At the DFT-r2SCAN level, La5Pt3 (space group P63/mcm) shows a cell volume (16 atoms) of 447.8 Å³.
According to DFT-r2SCAN, wolframite-type MgWO4 (space group P2/c) has a cell volume of 131.2 Å³ and a number of atoms in the cell of 12.